Calculated properties

Cu4Au2Al in I4/mmm | DFT (r2SCAN) | PDOS(E_F) of copper 3d orbitals per eV per atom of Cu 0.11 | PDOS(E_F) of gold 5d orbitals per eV per atom of Au 0.10 | PDOS(E_F) of aluminum 3p orbitals per eV per atom of Al 0.54
Zr3NbC2N2 in R-3m | DFT (r2SCAN) | unscreened plasma frequency 6.2 eV | root-mean-square Fermi velocity 0.77 ×10⁶ m/s | total DOS at the Fermi level (both spins) 0.30 per eV per atom | total e–ph coupling constant 0.73 | transport electron-phonon coupling constant 0.90 | energy below which phonons contribute 50% of the transport coupling constant λ_tr 26 meV
LiAc2PtO6 in P21/c | DFT (r2SCAN) | magnetisation μ_0M 0.092 T | spin polarization at the Fermi level -99 %
amorphous Ge36Sb32Te32 | r2SCAN+rVV10 (remark: a learned potential made the glass) | density ρ 5.68 g/cm³
Cu6Au2Ge in P2/m | DFT (r2SCAN) | density of states at the Fermi energy including spin-orbit interaction 0.30 per eV per atom
Cs2YGaI6 in Fm-3m | hybrid DFT (HSE06) | calculated band gap E_g 3.22 eV
Sc6CS3 in P21/c | DFT (r2SCAN) | plasma frequency ω_p 1.67 eV | root-mean-square Fermi velocity 1.65 ×10⁵ m/s | ρλ 31.3 ×10⁻¹⁶ Ω m² | smallest intraband plasma frequency 1.39 eV | highest plasma frequency ω_p in any direction 1.92 eV | ρ_0λ along the best axis 24.1 ×10⁻¹⁶ Ω m²
monoclinic Cu2SiS3 in Cc, S(Si), under the most favorable growth conditions for the defect | r2SCAN with HSE06 band edges | formation energy (charge -2, Fermi level at VBM) 6.46 eV
YMg14Bi in Amm2 | DFT (r2SCAN) | 4d orbital population per Y atom (occupied states) 3.0 | band center ε_4d − E_F of occupied Y states -1.57 eV | 6s orbital population per Bi atom (occupied states) 1.8 | band center ε_6s − E_F of occupied Bi states -11.63 eV | 6p orbital population per Bi atom (occupied states) 4.3 | band center ε_6p − E_F of occupied Bi states -3.35 eV
AuInO2 in R-3m, 600 K | DFT (r2SCAN) | median phonon mean free path for heat conduction 29 nm | median group velocity v_g of the heat carriers 2.3 km s⁻¹ | thermal-conductivity-weighted median phonon lifetime 12 ps
YBi7Mo4O24 in P1 | hybrid DFT (HSE06) | calculated smallest direct band-gap energy E_g,dir 3.31 eV
CaZr4S8 in C2/m | hybrid DFT (HSE06) | calculated band gap E_g 0.00 eV
Na4Ge2Se in Fd-3m | DFT (r2SCAN) | density ρ 2.78 g/cm³ | signed distance to the hull of all other phases (positive above) 68 meV/atom | cohesive energy E_c 2.69 eV per atom
CuInSiSe4 in I-4, 600 K | r2SCAN+rVV10 | cubic-to-harmonic force ratio in percent at classical thermal displacements 27 | four-phonon share of heat-carrying phonon scattering in per cent 23 | percentage contribution of tunneling to thermal conductivity 5
interface of ZnCdTe (Zn fraction 0.0625) with HgCdTe (Hg fraction 0.5), pseudomorphic on CdTe(001) | HSE06+SOC | conduction-band offset (Hg0.5Cd0.5Te minus Zn0.0625Cd0.9375Te) -0.603 eV | valence-band offset (Zn0.0625Cd0.9375Te minus Hg0.5Cd0.5Te) -0.240 eV | calculated band gap of Zn0.0625Cd0.9375Te 1.27 eV | calculated band gap of Hg0.5Cd0.5Te 0.425 eV
Ag2CdP2S6 in C2/c | r2SCAN+rVV10 | in-plane electron mass 0.21 m₀ | m*_DOS (electrons) 0.41 m₀ | conduction band effective density of states N_c at room temperature 6.6e+18 cm⁻³ | energy offset of the second conduction band from the first 0.08 eV | effective hole mass 1.6 m₀ | intralayer hole effective mass 1.2 m₀
C12H8AgN3O3S in P-1 | r2SCAN+rVV10 shifted to the HSE06 gap | direct optical absorption onset E_onset at 1 μm⁻¹ 3.30 eV | calculated onset–gap separation (E_onset − E_gap) 0.13 eV | direct optical absorption onset E_onset at 10 μm⁻¹ 3.82 eV | optical absorption coefficient for vertical transitions at a wavelength of 589 nm 0.00 per μm | maximum theoretical PV efficiency for a 0.5-micrometer-thick absorber (direct absorption only) 2.1 %
SrAu2ZnSi in I-4m2 | DFT (r2SCAN) | EFG tensor eigenvalue V_zz for Sr 2.28 ×10²¹ V/m² | η of the EFG at Sr 0.00 | abs(C_Q) for Sr 16.8 MHz | highest zero-field quadrupole resonance frequency of the Sr nuclei 2.80 MHz | EFG tensor eigenvalue V_zz for Zn 2.65 ×10²¹ V/m² | η of the EFG at Zn 0.00
Mg2SnSe4 in Pnma | r2SCAN+SOC | energy separation of the spin-split valence bands 0.00 meV | VB spin-splitting coefficient α 0.00 eV Å | SOC-induced conduction-band spin splitting 0.00 meV | spin-splitting strength α in the conduction band 0.00 eV Å
Rb2VCl6 in Immm | hybrid DFT (HSE06) | calculated band gap E_g 2.32 eV
Heusler Au2ZrIn, (111)-oriented surface, terminated by a half layer of In over Au | DFT (r2SCAN) | mean tensile surface stress (τ_11 + τ_22)/2 2.1 N/m
In5P4As in R3m | DFT-PBEsol | K_0 64 GPa
Ga2B5N6P in R3m | DFT-PBEsol | elastic Debye temperature θ_D 956.5 K
Ag2IF·H2O in P21 | r2SCAN+rVV10 and r2SCAN (remark: signs depend on the cell's orientation) | piezoelectric modulus e34 0.05 C m⁻² | piezoelectric modulus e36 0.05 C m⁻²
YbS2 in P-1 | DFT (r2SCAN) | average QTAIM atomic volume of Yb 15.1 Å³ | average QTAIM atomic volume of S 24.3 Å³
Mg2VO4 in I41/amd | PBEsol+U | static relative permittivity 13.5
NbFe4Pd in F-43m | DFT (r2SCAN) | nearest-neighbour spacing d(Fe–Fe) 2.39 Å | Fe–Pd nearest-neighbor distance 2.83 Å | Nb–Fe nearest-neighbor distance 2.83 Å
Y3RuRh2 in Cmmm | DFT (r2SCAN) | plasma frequency ω_p 4.90 eV | root-mean-square Fermi velocity 7.13 ×10⁵ m/s | ρλ 15.3 ×10⁻¹⁶ Ω m² | smallest intraband plasma frequency 4.86 eV | highest plasma frequency ω_p in any direction 4.94 eV | ρ_0λ along the best axis 15.0 ×10⁻¹⁶ Ω m²
CdSbP in C2 | r2SCAN and r2SCAN+rVV10 (remark: signs depend on the cell's orientation) | electronic EO coefficient r32^el -0.14 pm/V | electronic EO coefficient r52^el 0.49 pm/V | electronic EO coefficient r22^el -0.65 pm/V | electronic EO coefficient r61^el 1.07 pm/V | electronic EO coefficient r41^el 0.65 pm/V | electronic EO coefficient r63^el 0.53 pm/V
trigonal SnS2(0001)/rhombohedral RbSmO2(0001) | r2SCAN+rVV10 | separation work 0.405 J m-2 | shortest interatomic distance across the interface 3.50 Å | potential step due to the interface dipole 3.44 eV
Ba2SrBN3 in P4/mmm | r2SCAN shifted to the HSE06 gap | calculated onset–gap separation (E_onset − E_gap) 0.14 eV | direct optical absorption onset E_onset at 10 μm⁻¹ 3.24 eV | optical absorption coefficient for vertical transitions at a wavelength of 589 nm 2.1 per μm | maximum theoretical PV efficiency for a 0.5-micrometer-thick absorber (direct absorption only) 20.5 %
Ga7P7H3Cl3 in Pmn21 | hybrid DFT (HSE06) | calculated smallest direct band-gap energy E_g,dir 2.62 eV | calculated electronic band gap E_g with SOC included 2.61 eV